First-principles data

DFT (r2SCAN) predicts that orthorhombic ScMn$_{2}$Fe$_{4}$InSn$_{5}$ in Amm2, no. 38 (remark: the magnetic order is undecided) has a total magnetic moment of 0.00 μB/formula unit. hybrid DFT (HSE06) predicts that tetragonal LaCdPO in P4/nmm, no. 129 has a magnetic moment of 0.00 μB/formula unit. DFT (r2SCAN) predicts that monoclinic Be$_{7}$SiN$_{6}$ in Cm, no. 8 has a total spin moment of 0.00 μB/formula unit. PBEsol+SOC predicts that SmAgPb in P63mc (remark: other calculations of this phase find no net moment) has a net moment m per formula unit of 5.67 Bohr magnetons. r2SCAN+rVV10 predicts that triclinic Na$_{5}$Cu$_{3}$Au$_{2}$O$_{10}$ in P$\bar{1}$, no. 2 has a net magnetic moment of 0.00 μB per formula unit. DFT (r2SCAN) predicts that Y12Co5In in Immm has a total spin moment of 0.00 μB per formula unit. DFT (r2SCAN) predicts that orthorhombic NiRh$_{2}$ in Cmcm, no. 63 has a magnetic moment of 2.22 μB/formula unit. DFT (r2SCAN) gives trigonal LiCaZn$_{2}$Ge$_{2}$ in P$\bar{3}$m1, no. 164 a total magnetic moment of 0.00 μB per formula unit.